| Compound | Case | Method | Remark | Result |
|---|---|---|---|---|
| BP(001) covered by Pd$_3$B | - | r2SCAN with HSE06 band edges | this method failed its lab check | n-type SBH 1.38 eV; p-type SBH 0.57 eV |
| SrNbO$_3$(100) (Pnma)/YTaO$_4$(001) (P2/c) | - | r2SCAN+rVV10 with HSE06 band edges | this method failed a lab check: a barrier's change between two metals on one substrate | n-type SBH 0.69 eV; p-type SBH 4.94 eV |
| O as an interstitial at the interface of CoSi2(111) on Si(111), type A | 1.95×10¹⁴ per cm² | DFT-HSE06 | a lone dopant may differ; an idealized interface; the same calculation in r2SCAN failed its lab check | electron Schottky barrier height 0.21 eV; barrier height for hole injection from the contact 0.95 eV |
| NiAs(10$\bar{1}$0) (P6$_3$/mmc)/As$_2$Te$_3$(001) (C2/m) | - | r2SCAN+rVV10 with HSE06 band edges | this method failed a lab check: a barrier's change between two metals on one substrate | n-type SBH 0.315 eV; p-type SBH 0.350 eV |
| PtSn on InGaAs2(001) | - | r2SCAN with HSE06 band edges | this method failed its lab check | n-type SBH -0.10 eV; p-type SBH 0.62 eV |
| MoP(10$\bar{1}$0) (P$\bar{6}$m2)/CaCd$_2$As$_2$(0001) (P$\bar{3}$m1) | - | r2SCAN+rVV10 with HSE06 band edges | this method failed a lab check: a barrier's change between two metals on one substrate | n-type SBH 0.90 eV; p-type SBH 0.00 eV |
| Au(001) on a NaF(001) (rock salt structure) substrate | - | r2SCAN+rVV10 with HSE06 band edges | - | n-type SBH 4.83 eV |
| RuAl(110)/1L MoSi$_2$N$_4$ contact | - | r2SCAN+rVV10 with HSE06 band edges | this method failed a lab check: a barrier's change between two contacts, against spectra | n-type SBH 0.624 eV; p-type SBH 1.753 eV |
| H-terminated diamond(111) covered by Zr$_2$Pd | - | r2SCAN with HSE06 band edges | this method failed its lab check | n-type SBH 4.26 eV; p-type SBH 1.04 eV |
| ThTe(110) (Pm$\bar{3}$m)/TlInS$_2$(10$\bar{1}$2) (P6$_3$/mmc) | - | r2SCAN+rVV10 with HSE06 band edges | this method failed a lab check: a barrier's change between two metals on one substrate | n-type SBH -0.32 eV; p-type SBH 1.10 eV |
| P-3m1 SiTe2(0001) on R-3c Ga2O3(0001) | - | r2SCAN+rVV10 with HSE06 band edges | this method failed a lab check: a barrier's change between two metals on one substrate | n-type SBH 2.60 eV; p-type SBH 2.03 eV |
| ZnO(10$\bar{1}$0) covered by ReSi | - | r2SCAN with HSE06 band edges | this method failed its lab check | n-type SBH -0.09 eV; p-type SBH 2.59 eV |